DFT results

Task: estimate the r²SCAN + SOC result for mu-Ta7Fe6.
Answer: Fe orbital moment for magnetization along the c axis 0.036 μB and mL(Fe) with spins along the a direction 0.066 μB

Task: estimate the r2SCAN result for trigonal Ca10(O2)(PO4)6 (P-3, #147).
Answer: distance to the convex hull 0.0 meV/atom, atomization energy per atom 5.83 eV per atom and mass density 3.22 g cm⁻³

Task: estimate the r2SCAN result for Sr2ScO3 (Immm).
Answer: bulk modulus B0 114 GPa

Q: What does r2SCAN give for orthorhombic Sc2Ni2Ga (Immm, #71)?
A: The formation energy is -0.62 eV per atom.

Q: What does r2SCAN give for SnNb2O6 (C2/c) (-3.6% uniaxial strain along [100], other dimensions held)?
A: The frequency of the lowest Γ-point optical mode (negative values denote imaginary frequencies) is 72.50 cm⁻¹, the relative permittivity εr (electronic contribution, averaged over directions) is 6.391 and the isotropically averaged refractive index n(λ → ∞) is 2.528.

Q: What does r²SCAN0 give for triclinic ZnPd7BrF15 (P1, #1)?
A: The mean atomic volume is 12.8 Å³/atom.

Q: What does PET-OMat-S (machine-learned potential) give for tetragonal ScRhZn2 (I4/mmm, #139)?
A: The frequency of the lowest Γ-point optical mode (negative values denote imaginary frequencies) is 132.7 cm⁻¹.

Q: What does r2SCAN give for monoclinic Zr2V2C3 (C2/m, #12)?
A: The ωp is 3.08 eV, the root mean square (RMS) electron velocity on the Fermi surface is 3.14 ×10⁵ m/s, the λ × ρ0 is 17.7 ×10⁻¹⁶ Ω m², the plasma frequency along the direction where it is lowest is 2.99 eV, the largest principal plasma frequency is 3.24 eV and the ρλ product along the best axis is 17.2 ×10⁻¹⁶ Ω m².